| Formula | Space group | Theory | Result | expt. |
|---|---|---|---|---|
| K6MnTe4 | P63mc | r2SCAN+rVV10 | electron DOS effective mass 0.41 m₀; conduction-band effective DOS at 300 K 6.5e+18 cm^-3; E(next same-spin CB) − E(lowest CB) 0.67 eV; hole effective mass mp* 3.0 m₀; hole DOS effective mass 6.4 m₀; valence-band effective DOS at 300 K 4.1e+20 cm^-3 | - |
| K3TlU2Te6 | C2/m, No. 12 | r2SCAN+rVV10 | electron DOS effective mass 12 m₀; conduction-band effective DOS at 300 K 1.1e+21 cm^-3; E(next same-spin CB) − E(lowest CB) 0.20 eV; hole effective mass mp* 2.2 m₀; hole DOS effective mass 3.0 m₀; valence-band effective DOS at 300 K 1.3e+20 cm^-3 | - |
| Li2PdNpO6 | R3, No. 146 | r2SCAN | electron DOS effective mass 2.7 m₀; conduction-band effective DOS at 300 K 1.1e+20 cm^-3; E(next same-spin CB) − E(lowest CB) 0.43 eV; energy of the opposite-spin conduction band minimum above the CBM 0.29 eV; hole DOS effective mass 19 m₀; valence-band effective DOS at 300 K 2.1e+21 cm^-3 | - |
| RbNa2InF6 | R3 | r2SCAN | electron DOS effective mass 0.63 m₀; conduction-band effective DOS at 300 K 1.2e+19 cm^-3; energy of the next conduction band above the lowest one 4.43 eV; hole effective mass mp* 20 m₀; hole DOS effective mass 33 m₀; valence-band effective DOS at 300 K 4.9e+21 cm^-3 | - |
| HgC3NH4Br2 | P-1, No. 2 | r2SCAN+rVV10 | electron DOS effective mass 3.2 m₀; conduction-band effective DOS at 300 K 1.5e+20 cm^-3; energy of the next conduction band above the lowest one 0.05 eV; hole effective mass mp* 1.3 m₀; hole DOS effective mass 1.8 m₀; valence-band effective DOS at 300 K 6.3e+19 cm^-3 | - |
| hollandite TiO2 | I4/m, No. 87 | r2SCAN | electron DOS effective mass 2.8 m₀; conduction-band effective DOS at 300 K 1.2e+20 cm^-3; energy of the next conduction band above the lowest one 0.28 eV; hole effective mass mp* 2.9 m₀; hole DOS effective mass 7.9 m₀; valence-band effective DOS at 300 K 5.5e+20 cm^-3 | TiO2 (anatase, I41/amd): hole mass = 0.8 m_e |
| K2ReF8 | Pnma, No. 62 | r2SCAN | electron DOS effective mass 13 m₀; conduction-band effective DOS at 300 K 1.2e+21 cm^-3; E(next same-spin CB) − E(lowest CB) 0.00 eV; energy of the opposite-spin conduction band minimum above the CBM 0.82 eV; hole effective mass mp* 25 m₀; hole DOS effective mass 15 m₀ | - |
| C15H16ClCuN3O2 | P-1, No. 2 | r2SCAN+rVV10 | electron DOS effective mass 13 m₀; conduction-band effective DOS at 300 K 1.2e+21 cm^-3; E(next same-spin CB) − E(lowest CB) 0.01 eV; energy of the opposite-spin conduction band minimum above the CBM 0.28 eV; hole effective mass mp* 41 m₀; hole DOS effective mass 10 m₀ | - |
| Tl2GeTe3O12 | R-3m, No. 166 | r2SCAN | electron DOS effective mass 0.42 m₀; conduction-band effective DOS at 300 K 6.8e+18 cm^-3; energy of the next conduction band above the lowest one 3.55 eV; hole effective mass mp* 3.2 m₀; hole DOS effective mass 10 m₀; valence-band effective DOS at 300 K 8.1e+20 cm^-3 | - |
| Ca3UO6 | P2_1/c, No. 14 | r2SCAN | electron DOS effective mass 36 m₀; conduction-band effective DOS at 300 K 5.4e+21 cm^-3; energy of the next conduction band above the lowest one 0.00 eV; hole effective mass mp* 2.8 m₀; hole DOS effective mass 3.1 m₀; valence-band effective DOS at 300 K 1.4e+20 cm^-3 | - |
| RaPb4S5 | Immm | r2SCAN+rVV10 | electron DOS effective mass 0.67 m₀; conduction-band effective DOS at 300 K 1.4e+19 cm^-3; energy of the next conduction band above the lowest one 0.11 eV; hole effective mass mp* 0.34 m₀; hole DOS effective mass 0.57 m₀; valence-band effective DOS at 300 K 1.1e+19 cm^-3 | - |
| K3Na2TcO6 | C2/m, No. 12 | r2SCAN | electron DOS effective mass 3.0 m₀; conduction-band effective DOS at 300 K 1.3e+20 cm^-3; energy of the next conduction band above the lowest one 0.21 eV; hole effective mass mp* 6.7 m₀; hole DOS effective mass 9.7 m₀; valence-band effective DOS at 300 K 7.6e+20 cm^-3 | - |
| LaSeF | P6_3/mmc, No. 194 | r2SCAN+rVV10 | electron DOS effective mass 2.2 m₀; conduction-band effective DOS at 300 K 8e+19 cm^-3; energy of the next conduction band above the lowest one 0.00 eV; hole effective mass mp* 1.3 m₀; hole DOS effective mass 2.1 m₀; valence-band effective DOS at 300 K 7.9e+19 cm^-3 | - |
| TiBr2 | P6_3mc, No. 186 | r2SCAN+U+rVV10 | electron DOS effective mass 3.7 m₀; conduction-band effective DOS at 300 K 1.8e+20 cm^-3; E(next same-spin CB) − E(lowest CB) 0.00 eV; hole effective mass mp* 7.4 m₀; hole DOS effective mass 18 m₀; valence-band effective DOS at 300 K 2e+21 cm^-3 | - |
| CsMgMoF6 | Imma, No. 74 | r2SCAN+U | electron DOS effective mass 1.5 m₀; conduction-band effective DOS at 300 K 4.4e+19 cm^-3; E(next same-spin CB) − E(lowest CB) 0.65 eV; energy of the opposite-spin conduction band minimum above the CBM 0.24 eV; hole effective mass mp* 4.3 m₀; hole DOS effective mass 4.6 m₀ | - |
| Ba4YRu3O12 | Cm | r2SCAN | electron DOS effective mass 7.5 m₀; conduction-band effective DOS at 300 K 5.1e+20 cm^-3; E(next same-spin CB) − E(lowest CB) 0.04 eV; hole effective mass mp* 22 m₀; hole DOS effective mass 9.1 m₀; valence-band effective DOS at 300 K 6.9e+20 cm^-3 | - |
| Tl3CeCl7 | Cm, No. 8 | r2SCAN+rVV10 | electron DOS effective mass 33 m₀; conduction-band effective DOS at 300 K 4.8e+21 cm^-3; energy of the next conduction band above the lowest one 0.02 eV; hole effective mass mp* 2.0 m₀; hole DOS effective mass 3.7 m₀; valence-band effective DOS at 300 K 1.8e+20 cm^-3 | - |
| Ca5Ge2N6 | C2/m, No. 12 | r2SCAN | electron DOS effective mass 0.35 m₀; conduction-band effective DOS at 300 K 5.1e+18 cm^-3; energy of the next conduction band above the lowest one 0.75 eV; hole effective mass mp* 2.2 m₀; hole DOS effective mass 3.6 m₀; valence-band effective DOS at 300 K 1.7e+20 cm^-3 | - |
| B6P | R-3m, No. 166 | r2SCAN | electron DOS effective mass 0.98 m₀; conduction-band effective DOS at 300 K 2.4e+19 cm^-3; energy of the next conduction band above the lowest one 1.30 eV; hole effective mass mp* 0.72 m₀; hole DOS effective mass 1.9 m₀; valence-band effective DOS at 300 K 6.5e+19 cm^-3 | - |
| Ca2CeH8 | Immm, No. 71 | r2SCAN | electron DOS effective mass 31 m₀; conduction-band effective DOS at 300 K 4.3e+21 cm^-3; energy of the next conduction band above the lowest one 0.00 eV; hole effective mass mp* 1.2 m₀; hole DOS effective mass 2.4 m₀; valence-band effective DOS at 300 K 9.1e+19 cm^-3 | - |
| Cs2SrZn2Se4 | C2/m, No. 12 | r2SCAN+rVV10 | electron DOS effective mass 0.26 m₀; conduction-band effective DOS at 300 K 3.4e+18 cm^-3; energy of the next conduction band above the lowest one 0.24 eV; hole effective mass mp* 1.1 m₀; hole DOS effective mass 4.0 m₀; valence-band effective DOS at 300 K 2e+20 cm^-3 | - |
| KLuSe2 | R-3m, No. 166 | r2SCAN+rVV10 | electron DOS effective mass 1.3 m₀; conduction-band effective DOS at 300 K 3.9e+19 cm^-3; energy of the next conduction band above the lowest one 2.38 eV; hole effective mass mp* 0.65 m₀; hole DOS effective mass 1.3 m₀; valence-band effective DOS at 300 K 3.8e+19 cm^-3 | - |
| KLi2AgBr4 | I-42m, No. 121 | r2SCAN+rVV10 | electron DOS effective mass 0.42 m₀; conduction-band effective DOS at 300 K 6.8e+18 cm^-3; energy of the next conduction band above the lowest one 1.84 eV; hole effective mass mp* 9.9 m₀; hole DOS effective mass 22 m₀; valence-band effective DOS at 300 K 2.6e+21 cm^-3 | - |
| Eu2Hf2O7 pyrochlore | - | r2SCAN | electron DOS effective mass 4.3 m₀; conduction-band effective DOS at 300 K 2.2e+20 cm^-3; E(next same-spin CB) − E(lowest CB) 0.04 eV; energy of the opposite-spin conduction band minimum above the CBM 3.53 eV; hole effective mass mp* 4.0 m₀; hole DOS effective mass 4.7 m₀ | - |
| Cs2MnO4 | Cc | r2SCAN+U | electron DOS effective mass 8.8 m₀; conduction-band effective DOS at 300 K 6.5e+20 cm^-3; E(next same-spin CB) − E(lowest CB) 0.00 eV; energy of the opposite-spin conduction band minimum above the CBM 0.88 eV; hole effective mass mp* 14 m₀; hole DOS effective mass 11 m₀ | - |
| Ca3Ti5O12 | C2/c, No. 15 | r2SCAN+U | electron DOS effective mass 7.0 m₀; conduction-band effective DOS at 300 K 4.7e+20 cm^-3; E(next same-spin CB) − E(lowest CB) 0.00 eV; hole DOS effective mass 20 m₀; valence-band effective DOS at 300 K 2.2e+21 cm^-3; VB1–VB2 splitting in the spin channel of the VBM 0.00 eV | - |
| Ca2AcBiO6 | R3, No. 146 | r2SCAN | electron DOS effective mass 0.68 m₀; conduction-band effective DOS at 300 K 1.4e+19 cm^-3; energy of the next conduction band above the lowest one 3.31 eV; hole effective mass mp* 3.9 m₀; hole DOS effective mass 13 m₀; valence-band effective DOS at 300 K 1.2e+21 cm^-3 | - |
| NaRaRhF6 | P312 | r2SCAN | electron DOS effective mass 16 m₀; conduction-band effective DOS at 300 K 1.6e+21 cm^-3; energy of the next conduction band above the lowest one 0.02 eV; hole effective mass mp* 39 m₀; hole DOS effective mass 39 m₀; valence-band effective DOS at 300 K 6.1e+21 cm^-3 | - |
| Y2H2TeSe | P-3m1, No. 164 | r2SCAN | electron DOS effective mass 0.78 m₀; conduction-band effective DOS at 300 K 1.7e+19 cm^-3; energy of the next conduction band above the lowest one 0.00 eV; hole effective mass mp* 0.87 m₀; hole DOS effective mass 1.5 m₀; valence-band effective DOS at 300 K 4.8e+19 cm^-3 | - |
| Na2TlInS4 | P2/m, No. 10 | r2SCAN | electron DOS effective mass 0.41 m₀; conduction-band effective DOS at 300 K 6.7e+18 cm^-3; energy of the next conduction band above the lowest one 1.16 eV; hole effective mass mp* 1.4 m₀; hole DOS effective mass 6.5 m₀; valence-band effective DOS at 300 K 4.2e+20 cm^-3 | - |
| Ce6CrSi2S14 | P1, No. 1 | r2SCAN | electron DOS effective mass 5.6 m₀; conduction-band effective DOS at 300 K 3.3e+20 cm^-3; E(next same-spin CB) − E(lowest CB) 0.01 eV; energy of the opposite-spin conduction band minimum above the CBM 0.31 eV; hole effective mass mp* 8.9 m₀; hole DOS effective mass 3.4 m₀ | - |
| BaWO4-II | - | r2SCAN | electron DOS effective mass 6.4 m₀; conduction-band effective DOS at 300 K 4e+20 cm^-3; energy of the next conduction band above the lowest one 0.00 eV; hole effective mass mp* 7.1 m₀; hole DOS effective mass 5.2 m₀; valence-band effective DOS at 300 K 2.9e+20 cm^-3 | - |